DFT results

Calculations on sodium cuprate(III) (space group C2/m) with PBEsol+U yield a cell volume V of 89.83 Å³, a number of atoms in the cell of 8 and a volume per atom of 11.23 Å³.
With r2SCAN+U, we obtain for nickel selenite (space group Pnma) a cell volume V of 220.6 Å³ and a number of formula units Z of 4.
Calculations on Rb5KBr6 (space group C2/m) with r2SCAN+rVV10 yield a cell volume V of 942.0 Å³, a number of formula units Z of 2 and a volume per atom of 39.25 Å³.
With DFT-r2SCAN, we obtain for ReCoSi (space group P-62m) a cell volume V of 108.1 Å³ and a number of formula units Z of 3.
Calculations on hexagonal nickel nitride with DFT-r2SCAN yield a cell volume V (Z = 2) of 76.80 Å³.
Calculations on LiNb2O5 (space group Cmcm) with DFT-r2SCAN yield a cell volume V (Z = 4) of 400.6 Å³.
Calculations on MgNi3PdAg4 (space group Imm2) with DFT-PBEsol yield a cell volume V (Z = 2) of 256.9 Å³.
With DFT-PBE, we obtain for ordered Hf0.75Zr0.25O2 (space group P-42m) a cell volume V of 135.6 Å³, a number of atoms in the cell of 12 and a volume per atom of 11.30 Å³.
Calculations on Nb5N6 (space group P6_3/mcm) with DFT (LDA) yield a cell volume V of 236.1 Å³ and a number of formula units Z of 2.
With r2SCAN+rVV10, we obtain for Rb2CaCl3F (space group Immm) a cell volume V (14 atoms) of 394.8 Å³.
Calculations on Ca3ZnO4 (space group I4/mmm) with DFT-r2SCAN yield a cell volume V of 204.3 Å³, a number of atoms in the cell of 16 and a volume per atom of 12.77 Å³.
With mBEEF, we obtain for Cs2CdO2 (space group I4/mmm) a cell volume V of 300.8 Å³ and a number of formula units Z of 2.
With DFT-r2SCAN, we obtain for Ti2GeO2 (space group Pnma) a cell volume V (20 atoms) of 241.2 Å³.
Calculations on Ca3BCNCl2 (space group Pnma) with DFT-r2SCAN yield a cell volume V of 594.9 Å³, a number of atoms in the cell of 32 and a volume per atom of 18.59 Å³.
Calculations on Sr2MgGe2O7 melilite with rigid-ion Morse (force field) yield a cell volume V (Z = 2) of 376.9 Å³ and a volume per atom of 15.71 Å³.
Calculations on NiVF6 (space group R-3) with r2SCAN+rVV10 yield a cell volume V (hexagonal axes) of 271.9 Å³, a number of formula units Z of 3 and a volume per atom of 11.33 Å³.